Computed values

crystal & space group & system & functional & cleaving energy [J/m2] \\
\hline
Ga2MgTe4 & #166 & isolated sheet, 2-layer & HSE06+D3 & 0.18 \\
silicon monotelluride (SiTe) & #36 & isolated sheet, number of layers: 1 & PET-OMat-S+D3(BJ) (machine-learned potential) & 0.43 \\
12H-CdI2 & P-3m1 & sheet, 3 layers & r2SCAN+D3(BJ) & 0.19 \\
H2HgNCl & #51 & isolated sheet, 2-layer & r2SCAN+D4+SOC & 1.64 \\